Simulation summary

- orthorhombic B2Hf2Zn (Cmmm): r2SCAN reflectance at 450 nm 45 %, reflectance at 550 nm 45 %, reflectance at 633 nm 44 %, reflectance at 650 nm 44 %
- tetragonal AsOYZn (P4/nmm), positive charge carriers (holes): HSE06 with spin–orbit coupling Seebeck coefficient (1e+18 cm⁻³ doping, 600 K) 665 μV/K, Seebeck coefficient (1e+19 cm⁻³ doping, 600 K) 467 μV/K, Seebeck coefficient (1e+20 cm⁻³ doping, 600 K) 276 μV/K, Seebeck coefficient (1e+21 cm⁻³ doping, 600 K) 102 μV/K